DFT results

r2SCAN predicts that orthorhombic Zn<sub>4</sub>AgTi<sub>3</sub> (space group Pmmm) has a modulus of rigidity (G) of 36.5 GPa, a Young's modulus E of 98.7 GPa, a Poisson's ratio of 0.35, a ρ of 6.88 g/cm³, an inverse volume compressibility of 111 GPa and a universal anisotropy index (5G_V/G<sub>R</sub> + K<sub>V</sub>/K<sub>R</sub> − 6) of 18.
HSE06 gives LaUO2Cl2 (space group P4mm) a largest magnitude of the magnetisation integrated over one U-centred atomic sphere of 2.39 μB.
r2SCAN predicts that tetragonal Ga<sub>2</sub>Co<sub>2</sub>Y (space group P4/nmm) has a shortest Co–Ga bond length of 2.34 Å and a shortest Y–Co bond length of 3.05 Å.
r2SCAN+rVV10 predicts that orthorhombic SnHfTl<sub>2</sub>S<sub>5</sub> (space group Cmc2<sub>1</sub>) has an E<sub>hull</sub> of 59 meV/atom, a cohesive energy per atom of 4.26 eV atom⁻¹, a ρ of 6.15 g/cm³ and a formation energy per atom including spin-orbit coupling of -0.861 eV atom⁻¹.
HSE06+SOC gives half-Heusler SnPdHf an intrinsic Seebeck coefficient at 300 K with DOS scattering of -434 μV K⁻¹, an intrinsic Seebeck coefficient at 600 K with DOS scattering of -205 μV K⁻¹ and an intrinsic Seebeck coefficient at 900 K with DOS scattering of -132 μV K⁻¹.
r2SCAN gives monoclinic Au<sub>3</sub>LaGe<sub>2</sub> (space group C2/m) a modulus of rigidity (G) of 28 GPa and a Young's modulus E of 76 GPa.
r2SCAN+rVV10 predicts that trigonal ZrK<sub>2</sub>As<sub>2</sub>S<sub>6</sub> (space group P-3) has a formation energy of -1.1 eV atom⁻¹.
r2SCAN+U+rVV10 predicts that MnFeI6 (space group C2/m) has a DOS at the Fermi level (SOC included) of 0.52 per eV per atom.
HSE06 gives monoclinic Pb<sub>4</sub>SSe<sub>2</sub>Te (space group P2/m) (+1.6% (001) biaxial strain, out-of-plane dimension fixed) a calculated energy band gap of 0.7 eV.
r2SCAN gives tetragonal Ir<sub>4</sub>NbY<sub>2</sub>Si<sub>3</sub> (space group P-4m2) a plasma energy of 2.40 eV, a √⟨v_F²⟩ of 2.65 ×10⁵ m/s, a ρλ of 25.7 ×10⁻¹⁶ Ω m², a ħω_p,min of 1.65 eV, a plasma frequency along the direction where it is highest of 2.70 eV and a resistivity scaling figure of merit ρλ for the best axis of 20.9 ×10⁻¹⁶ Ω m².
r2SCAN+rVV10 gives monoclinic EuTeO<sub>3</sub>I (space group P2<sub>1</sub>/c) a Eu magnetic moment of 6.08 μB and an I magnetic moment of -0.14 μB.
r2SCAN+rVV10 gives the BaSe(100) (Fm-3m)/RbLuO<sub>2</sub>(10-11) (R-3m) interface, coincidence cell 2 a work of separation of 0.334 J m⁻², a shortest interatomic distance across the interface of 2.66 Å and an interface dipole of 2.52 eV.